{"formula": "K2AuBi", "sg": "F-43m", "xc": "r²SCAN", "conventional cell volume (16 atoms) [Å³]": 460.3}
{"formula": "CoAl6Ge2", "sg": "P-62c", "xc": "r²SCAN", "unit cell volume [Å³]": 284.5, "number of atoms in the cell": 18}
{"formula": "WSSe", "sg": "P-3m1", "xc": "GFN1-xTB (tight binding)", "remark": "doubtful: it relaxed to a cell whose proportions differ from the given one's by over 8%", "volume of the conventional unit cell (6 atoms) [Å³]": 107.5}
{"formula": "half-Heusler MnPtSb", "xc": "GGA-PBEsol", "unit cell volume (Z = 4) [Å³]": 238.5}
{"formula": "half-Heusler HfPtSn", "xc": "PBE0", "cell volume [Å³]": 254.6, "number of formula units Z": 4, "volume per atom [Å³]": 21.22}
{"formula": "SiGe", "sg": "Pmma", "xc": "DFT-LDA", "conventional cell volume [Å³]": 84.40, "number of formula units Z": 2}
{"formula": "ScGa2AlO6", "sg": "Cm", "xc": "MACE-MPA-0 (machine-learned potential)", "cell volume [Å³]": 225.6, "number of atoms in the cell": 20}
{"formula": "Ta2W5", "sg": "C2/m", "xc": "mBEEF", "unit cell volume [Å³]": 221.9, "number of atoms in the cell": 14}
{"formula": "GeSb2Se4", "sg": "I-4m2", "xc": "LAK", "volume of the conventional unit cell (14 atoms) [Å³]": 387.7, "volume per atom [Å³]": 27.69}
{"formula": "Hf11N12", "sg": "R-3m", "xc": "r²SCAN", "cell volume V (hexagonal axes) [Å³]": 825.2, "number of formula units Z": 3, "volume per atom [Å³]": 11.96}
{"formula": "K2ZrTeO6", "sg": "R3", "xc": "r²SCAN", "volume of the unit cell (hexagonal axes, Z = 3) [Å³]": 472.2}
{"formula": "Mg4HfN4", "sg": "P-43m", "xc": "r²SCAN", "unit-cell volume (Z = 1) [Å³]": 116.7}
{"formula": "Cs2NbCl2F4", "sg": "C2/m", "xc": "r2SCAN+rVV10", "cell volume (Z = 2) [Å³]": 419.8}
{"formula": "LiRh6Si4", "sg": "P-6m2", "xc": "SOGGA", "cell volume (Z = 1) [Å³]": 150.9}
{"formula": "NaNiIO6", "sg": "P312", "xc": "r2SCAN+U+rVV10", "unit cell volume (Z = 1) [Å³]": 106.8}
{"formula": "Mg5RhZn", "sg": "P4/mmm", "xc": "PET-OMAD-S (machine-learned potential)", "volume of the conventional unit cell [Å³]": 135.7, "number of formula units Z": 1, "volume per atom [Å³]": 19.39}
{"formula": "TiV2Ir", "sg": "Ama2", "xc": "r²SCAN", "volume of the unit cell (Z = 4) [Å³]": 225.9, "volume per atom [Å³]": 14.12}
{"formula": "Ta3Ga2C", "sg": "P4132", "xc": "r²SCAN", "cell volume [Å³]": 347.3, "number of formula units Z": 4}
{"formula": "Hg2AsI", "sg": "R3m", "xc": "GGA-PBEsol", "cell volume V (hexagonal axes) [Å³]": 401.0, "number of atoms in the cell": 12}
{"formula": "CuZnO2", "sg": "P4mm", "xc": "rVV10", "volume of the conventional unit cell (4 atoms) [Å³]": 49.86}
{"formula": "BaPbHf2O6", "sg": "P4/mmm", "xc": "r2SCAN+rVV10", "unit cell volume (Z = 1) [Å³]": 142.2}
{"formula": "ordered Sn0.25Si0.75", "sg": "P3m1", "xc": "SCAN", "unit cell volume (4 atoms) [Å³]": 93.24, "volume per atom [Å³]": 23.31}
{"formula": "HgGaSn2O6", "sg": "R3", "xc": "SevenNet-0 (machine-learned potential)", "unit cell volume (hexagonal axes) [Å³]": 379.7, "number of formula units Z": 3}
{"formula": "TaPd4Au3", "sg": "I4/mmm", "xc": "GGA-PBEsol", "cell volume V (Z = 2) [Å³]": 251.3}
{"formula": "Ca4PbTe5", "sg": "I4/m", "xc": "r2SCAN+rVV10", "unit cell volume [Å³]": 651.2, "number of atoms in the cell": 20}
{"formula": "tetragonal AgInS2", "xc": "PET-OMAD-S (machine-learned potential)", "conventional cell volume [Å³]": 382.3, "number of atoms in the cell": 16}
{"formula": "ZrSiC2", "sg": "R3m", "xc": "PET-OMat-S (machine-learned potential)", "cell volume (hexagonal axes) [Å³]": 162.6, "number of formula units Z": 3}
{"formula": "NiPdPt6Ge4", "sg": "Pm", "xc": "optB88-vdW", "volume of the conventional unit cell [Å³]": 191.0, "number of atoms in the cell": 12}
{"formula": "ordered AlP0.75As0.25", "sg": "Pm", "xc": "GFN1-xTB (tight binding)", "volume of the conventional unit cell (16 atoms) [Å³]": 343.2, "volume per atom [Å³]": 21.45}
{"formula": "NaC2N2Br", "sg": "C2/m", "xc": "PET-MAD-S 1.6 (machine-learned potential)", "unit cell volume [Å³]": 226.4, "number of formula units Z": 2}
{"formula": "chalcopyrite ZnSiAs2", "xc": "r²SCAN", "conventional cell volume (16 atoms) [Å³]": 343.4}
{"formula": "beta-Mg3As2", "xc": "r²SCAN", "unit cell volume (5 atoms) [Å³]": 105.9}